DFT results

Crystal	Space group	Functional	Remark	LO(Γ) frequency [1/cm]
wolframite-type magnesium tungsten oxide	No. 13	revPBE+D3	the highest of several in any direction	900